Computed values

According to r2SCAN, Ca3RhIn [Fmmm] has an energy above the hull (EAH) of 45 meV atom⁻¹, an E<sub>coh</sub> per atom of 3.24 eV atom⁻¹, a density of states at the Fermi energy of 0.59 per eV per atom, a γ<sub>bare</sub> of 6.95 mJ/(mol K²) and a D<sub>calc</sub> of 4.16 g/cc.

At the r2SCAN level, Mn<sub>3</sub>Rh<sub>4</sub>Si [I4/mmm, No. 139] shows an energy above the hull (EAH) of 0.0 meV atom⁻¹, an E<sub>coh</sub> per atom of 5.14 eV atom⁻¹, a density of states at the Fermi energy of 0.54 per eV per atom, a γ<sub>bare</sub> of 10.08 mJ/(mol K²) and a D<sub>calc</sub> of 9.28 g/cc.

At the r2SCAN level, ordered Hf<sub>0.75</sub>Zr<sub>0.25</sub>Zn<sub>2</sub> [P3m1, No. 156] shows an energy above the hull (EAH) of 7 meV atom⁻¹, an E<sub>coh</sub> per atom of 3.35 eV atom⁻¹, a density of states at the Fermi energy of 0.41 per eV per atom, a γ<sub>bare</sub> of 2.88 mJ/(mol K²), a D<sub>calc</sub> of 9.80 g/cc and a formation energy E<sub>f</sub> calculated with spin–orbit coupling (SOC) of -0.302 eV atom⁻¹.

At the r2SCAN level, ordered In<sub>0.5</sub>Ga<sub>0.5</sub>S [I4/mcm, No. 140] shows an energy above the hull (EAH) of 19 meV atom⁻¹, an E<sub>coh</sub> per atom of 3.51 eV atom⁻¹, a density of states at the Fermi energy of 0.03 per eV per atom, a γ<sub>bare</sub> of 0.12 mJ/(mol K²) and a D<sub>calc</sub> of 4.49 g/cc.

According to r2SCAN, NiAu<sub>2</sub>Zn<sub>3</sub> [P4/mmm, No. 123] has an energy above the hull (EAH) of 23 meV atom⁻¹, an E<sub>coh</sub> per atom of 2.87 eV atom⁻¹, a density of states at the Fermi energy of 0.32 per eV per atom, a γ<sub>bare</sub> of 4.56 mJ/(mol K²), a D<sub>calc</sub> of 12.58 g/cc and a formation energy E<sub>f</sub> calculated with spin–orbit coupling (SOC) of -0.223 eV atom⁻¹.

At the PBEsol+DMFT level, MgMoIr<sub>2</sub> [P4/mmm, No. 123] shows an electronic specific heat coefficient of 5.616 mJ/(mol K²).

At the r2SCAN level, MgZnIn [F-43m] shows an energy above the hull (EAH) of 29 meV atom⁻¹, an E<sub>coh</sub> per atom of 1.97 eV atom⁻¹, a density of states at the Fermi energy of 0.31 per eV per atom, a γ<sub>bare</sub> of 2.19 mJ/(mol K²) and a D<sub>calc</sub> of 5.25 g/cc.

According to r2SCAN, LaScPt<sub>2</sub>Si<sub>2</sub> [P-3m1, No. 164] has an energy above the hull (EAH) of 9 meV atom⁻¹, an E<sub>coh</sub> per atom of 6.03 eV atom⁻¹, a density of states at the Fermi energy of 0.34 per eV per atom, a γ<sub>bare</sub> of 4.80 mJ/(mol K²), a D<sub>calc</sub> of 9.06 g/cc and a formation energy E<sub>f</sub> calculated with spin–orbit coupling (SOC) of -1.244 eV atom⁻¹.